{"compound": "La4Te3S5", "space_group": "P2", "method": "GAM", "cell volume V [Å³]": 335.4, "number of formula units Z": 1}
{"compound": "TiPtSi", "space_group": "F-43m", "method": "PET-OMAD-S (machine-learned potential)", "cell volume V [Å³]": 199.3, "number of formula units Z": 4}
{"compound": "Au3VSe4", "space_group": "P-43m", "method": "SCAN", "cell volume V [Å³]": 206.4, "number of atoms in the cell": 8}
{"compound": "Y2InP", "space_group": "C2/m", "method": "PET-OMat-S (machine-learned potential)", "cell volume V (Z = 2) [Å³]": 210.7}
{"compound": "spinel Ni2GeO4", "method": "WC", "cell volume V (Z = 8) [Å³]": 554.0}
{"compound": "MgRuPb2O6", "space_group": "C2/m", "method": "HSE03", "remark": "doubtful", "cell volume V [Å³]": 244.3, "number of atoms in the cell": 20}
{"compound": "Sr2La2Ag2Se3S3", "space_group": "Cm", "method": "PET-OMAD-S (machine-learned potential)", "cell volume V (24 atoms) [Å³]": 617.0, "volume per atom [Å³]": 25.71}
{"compound": "Sr3Ga3Ge2TaO14", "space_group": "P321", "method": "PBEsol", "cell volume V [Å³]": 309.9, "number of atoms in the cell": 23}
{"compound": "InB3N4", "space_group": "P-43m", "method": "PBEsol", "cell volume V [Å³]": 63.88, "number of formula units Z": 1}
{"compound": "Mn3Sn", "space_group": "Fm-3m", "method": "HSE06", "remark": "not the ground state; doubtful", "cell volume V (Z = 4) [Å³]": 289.7}
{"compound": "CdI2-type HfTe2", "method": "OFR2", "cell volume V [Å³]": 91.32, "number of formula units Z": 1, "volume per atom [Å³]": 30.44}
{"compound": "Sr4Al6O12Te", "space_group": "I-43m", "method": "HSE06", "cell volume V (Z = 2) [Å³]": 829.7}
{"compound": "NbPCl", "space_group": "P3m1", "method": "vdW-DF2", "cell volume V [Å³]": 71.87, "number of atoms in the cell": 3}
{"compound": "CaRu2P2", "space_group": "Fmmm", "method": "HSE12s", "cell volume V [Å³]": 314.9, "number of formula units Z": 4, "volume per atom [Å³]": 15.74}
{"compound": "KAg2AsO4", "space_group": "I222", "method": "MACE-MPA-0 (machine-learned potential)", "cell volume V (Z = 2) [Å³]": 263.8}
{"compound": "K3AgCr2O8", "space_group": "P-3m1", "method": "PET-OMat-S+D3(BJ) (machine-learned potential)", "cell volume V (Z = 1) [Å³]": 223.8}